- C8H9NO3 (#4): r2SCAN+rVV10 mean Bader basin volume (C) 9.1 Å³, mean Bader basin volume (H) 4.8 Å³, mean Bader basin volume (O) 15.7 Å³, mean Bader basin volume (N) 22.6 Å³
- NiAs-type magnesium telluride: HSE computed band gap 1.51 eV [experimental value: MgTe (phase not stated): band gap 3.5 eV (approximate value)]
- I-43m Pd16S7 (110)/Pnma ThSe2 (100) interface: r2SCAN+rVV10 shortest distance across 2.36 Å
- Mo2NbW (#123): r²SCAN mean interband ε2 from 800 to 2500 nm 28
- AlInS2Se (#36), hole transport: r2SCAN + spin-orbit coupling Seebeck coefficient at 600 K (doping 1e+18 per cm³) 722 μV/K, Seebeck coefficient at 600 K (doping 1e+19 per cm³) 524 μV/K, Seebeck coefficient at 600 K (doping 1e+20 per cm³) 328 μV/K, Seebeck coefficient at 600 K (doping 1e+21 per cm³) 150 μV/K
- rock-salt MgS (Fm-3m), (210) surface, ending in MgS over MgS: r²SCAN tensile surface stress averaged over directions 0.8 N/m
- Fr2IrNa2O4 (#12): r²SCAN nearest neighbours (Ir–O) 1.91 Å, nearest neighbours (Na–O) 2.38 Å, nearest neighbours (Fr–O) 2.98 Å
- MgCu2SiS3Se (Cm), As substituting for S (site 2 of 2), 1 in 12: r²SCAN lattice constant a 7.724 Å, lattice constant b 7.776 Å, lattice constant c 6.468 Å, mean distance from the doped site to its 4 nearest neighbours 2.381 Å, change in volume per atom 1.167 %
- IrSiTi (#189): r²SCAN field gradient Vzz (Ti) -0.62 ×10²¹ V/m², quadrupole coupling size (Ti) 3.71 MHz, highest NQR line (Ti) 0.792 MHz
- As3Ga2In (#9): r2SCAN+rVV10 isochoric specific heat at 298 K 0.292 J/(g K)
- Pd2Si4TiV (#123): PBEsol+DMFT largest lasting moment of a d shell in the paramagnet 0.368 μB, largest instantaneous moment of a d shell 1.881 μB, mass enhancement of the quasiparticles 1.196
- In4MnS8Sn (#160): r²SCAN mean Bader charge (Mn) 1.29 e, mean Bader charge (In) 1.41 e, mean Bader charge (Sn) 1.05 e, mean Bader charge (S) -1.00 e
- cubic double perovskite strontium aluminum tantalate: HSE volume 11.8 Å³ per atom
- Ca5In2Sb6 (#55): G0W0 from r2SCAN (with r2SCAN's spin-orbit coupling added) computed least direct gap by G0W0 with spin-orbit coupling 0.73 eV, computed excess of the least direct gap over the band gap by G0W0 with spin-orbit coupling 0.00 eV
- LaMg6Sn6 (#71): r²SCAN electrons per atom (filled shells, La 5d) 2.4, band centre from the Fermi level (filled shells, La 5d) -2.53 eV, electrons per atom (filled shells, La 4f) 0.2, band centre from the Fermi level (filled shells, La 4f) -1.13 eV, electrons per atom (filled shells, Sn 5s) 1.7, band centre from the Fermi level (filled shells, Sn 5s) -7.37 eV
- Mg2RhPt3Si4 (P-4m2): r²SCAN volume 16.0 Å³ per atom
- Ag3SnZn (#11), 119Sn Mössbauer effect: r²SCAN isomer shift against CaSnO3 or SnO2 (Sn) 2.28 mm/s, quadrupole splitting (Sn) 0.61 mm/s, field gradient Vzz (Sn) -7.21 ×10²¹ V/m², field gradient's asymmetry (Sn) 0.27
- Cu3PS4 (copper thiophosphate) (#121), calculated at 300 K: r²SCAN lattice thermal conductivity 4.4 W/(m K), isotopically pure lattice thermal conductivity 4.4 W/(m K), lattice thermal conductivity in 100 nm grains 2.2 W/(m K), lattice thermal diffusivity 2.1 mm²/s, isochoric heat capacity 2.14 MJ/(m³ K), heat capacity weighted anharmonic linewidth percent of frequency 3.8
- H2HfS (#160): r2SCAN+rVV10 lattice thermal conductivity along a at 300 K by the Boltzmann equation in r2SCAN 35.44 W/(m K), lattice thermal conductivity along b at 300 K by the Boltzmann equation in r2SCAN 35.44 W/(m K), lattice thermal conductivity along c at 300 K by the Boltzmann equation in r2SCAN 34.32 W/(m K), free path beyond which half of the heat is carried at 300 K by the Boltzmann equation in r2SCAN 120.4 nm, mean lattice thermal conductivity with one isotope of each element at 300 K by the Boltzmann equation in r2SCAN 36.02 W/(m K), share of the heat-carrying phonons' scattering that is by four-phonon collisions at 300 K by the Boltzmann equation in r2SCAN 3.9 %
- monoclinic ZrO2 (P21/c), Cl on O's site next to La on Zr's site: HSE binding energy (positive if they attract) (Cl_O(+2) + La_Zr(0) → Cl_O–La_Zr(+2)) 0.98 eV, binding energy (positive if they attract) (Cl_O(+1) + La_Zr(-1) → Cl_O–La_Zr(0)) 0.66 eV, binding energy (positive if they attract) (Cl_O(0) + La_Zr(-1) → Cl_O–La_Zr(-1)) 0.61 eV
- Ca2GaNi4Si3 (#115): r²SCAN formation energy -0.59 eV per atom
- Ag2SnZn (#65): BEEF-vdW volume 20.2 Å³ per atom
- (1 0 1) BCo2Ni surface (#62): r²SCAN work function 4.70 eV
- S3Sr2Zn (#62): r²SCAN bulk over shear modulus 1.66, longitudinal sound speed 4.90 km/s, transverse sound speed 2.83 km/s, mean sound speed 3.14 km/s, Debye temperature 326 K, minimum lattice thermal conductivity 0.71 W/(m K)